At the r²SCAN level, trigonal KNiAu₃(CN)₆ in P312 shows an opposite-spin valence band edge below the VBM of 0.15 eV and an opposite-spin CBM relative to the overall CBM of 0.04 eV.
At the r²SCAN level, tetragonal cerium oxytelluride (Ce₂O₂Te) in I4/mmm shows an opposite-spin valence band edge below the VBM of 1.51 eV and an opposite-spin CBM relative to the overall CBM of 0.56 eV.